Computed values

orthorhombic Sr3Zn2Ga3 (Cmcm); r2SCAN; bulk modulus 33 GPa
rhombohedral Sc3MgCu4 (R-3m); r2SCAN; bulk modulus 90 GPa